First-principles data

r2SCAN+D4 run on HfMo₆S₁₄I₄Br₂Cl₆ (C2/m) finished: unit cell volume = 1769 Å³, number of formula units Z = 2, volume per atom = 26.80 Å³
GGA-PBEsol run on Heusler LiPd₂Ga (Fm3̄m) finished: volume of the unit cell = 212.3 Å³, number of atoms in the cell = 16
r²SCAN run on LaGaOSe₂ (Pca2₁) finished: unit cell volume = 441.0 Å³, number of atoms in the cell = 20
r2SCAN+rVV10 run on RbAgHgSe2 (I-4m2) finished: volume of the unit cell = 270.1 Å³, number of atoms in the cell = 10
r²SCAN run on WC-type NbN (P-6m2) finished: volume of the unit cell (Z = 1) = 21.72 Å³
r²SCAN run on MnNi₁₄As (P4/mmm) finished: cell volume (16 atoms) = 173.9 Å³
PW91 run on Rb₂WCl₆ (Fm3̄m) finished: volume of the unit cell (Z = 4) = 1063 Å³, volume per atom = 29.52 Å³
r²SCAN run on LiAgZn₂F₆ (Immm) finished: unit cell volume = 460.4 Å³, number of atoms in the cell = 40, volume per atom = 11.51 Å³
r²SCAN run on ordered Hf₀.₅Zr₀.₅O₂ (P4̄m2) finished: volume of the conventional unit cell (6 atoms) = 67.20 Å³
r²SCAN run on NaHF(BF4) (P-1) finished: volume of the unit cell (16 atoms) = 171.0 Å³, volume per atom = 10.69 Å³
r²SCAN run on MnNiCuGe₂ (Pmma) finished: volume of the unit cell (Z = 2) = 140.9 Å³
GGA-PBE run on Te₂MoS₉ (Cmmm) finished: volume of the unit cell (Z = 2) = 686.8 Å³
GGA-PBE run on ordered Ge₀.₇₅Sn₀.₂₅O₂ (C2/m) finished: unit cell volume (24 atoms) = 250.4 Å³
GGA-PBEsol run on VTa₂NbS₈ (Pmmm) finished: unit cell volume (12 atoms) = 229.1 Å³
GGA-PBEsol run on ordered PbS₀.₈Te₀.₂ (R3̄m) finished: unit cell volume (hexagonal axes, 30 atoms) = 812.9 Å³
r²SCAN run on AlPaO4 (I41/a) finished: volume of the unit cell (Z = 4) = 276.2 Å³
r²SCAN run on Ta₇Ni₆ (R3̄m) finished: volume of the conventional unit cell (hexagonal axes, Z = 3) = 554.6 Å³
GGA-PBEsol run on Sc4InN5 (Immm) finished: cell volume = 228.7 Å³, number of formula units Z = 2
PET-OMat-S (machine-learned potential) run on GeO2 (P63/mmc) finished: conventional cell volume (12 atoms) = 254.8 Å³
PET-OMAD-S (machine-learned potential) run on WAlS4 (Cmmm) finished: unit cell volume (12 atoms) = 222.8 Å³
optPBE-vdW run on InAlBSb₃ (Pmn2₁) finished: volume of the conventional unit cell = 335.7 Å³, number of formula units Z = 2
HSE run on CdHg₂ZnS₄ (P3m1) finished: volume of the conventional unit cell = 195.0 Å³, number of atoms in the cell = 8
r²SCAN run on BaSbO3 (C2/m) finished: unit-cell volume = 304.3 Å³, number of formula units Z = 4
MACE-MPA-0 (machine-learned potential) run on La₄PdSeO₂ (P2/m) finished: volume of the unit cell = 177.1 Å³, number of atoms in the cell = 8, volume per atom = 22.14 Å³
GGA-PBEsol run on K2RbBiF6 (R3) finished: conventional cell volume (hexagonal axes) = 624.4 Å³, number of atoms in the cell = 30, volume per atom = 20.81 Å³
r²SCAN run on Ti₂W₃B₆ (I4₁md) finished: unit cell volume (44 atoms) = 430.3 Å³, volume per atom = 9.780 Å³
r2SCAN+SOC run on magnesium orthogermanate (Imma) finished: cell volume V = 573.7 Å³, number of atoms in the cell = 56
PBE+U run on NaCoSi₂O₆ (C2/c) finished: unit-cell volume = 443.2 Å³, number of atoms in the cell = 40
GGA-PBEsol run on dihafnium silicide (I4/mcm) finished: unit cell volume = 217.7 Å³, number of atoms in the cell = 12, volume per atom = 18.14 Å³
r²SCAN run on Mg₂ZrCu (I4/mmm) finished: unit cell volume (Z = 4) = 306.4 Å³
r²SCAN run on Ti₂FePd (Fm3̄m) finished: unit cell volume (Z = 4) = 236.5 Å³
GGA-PBE run on cobalt(II) chromite (F4̄3m) finished: conventional cell volume = 588.6 Å³, number of formula units Z = 8